Task: estimate the PBEsol+D3(BJ) result for Mg1 Se2 Zn1 (P63mc) (remark: without LO-TO splitting).
Answer: highest optical phonon frequency at Γ 347 cm⁻¹